Calculated properties

* rhombohedral Y6UO12(0001) surface [R-3, rhombohedral]: HSE06, as a correction to r2SCAN+rVV10 surface ionisation energy by HSE06 7.05 eV, surface electron affinity by HSE06 3.31 eV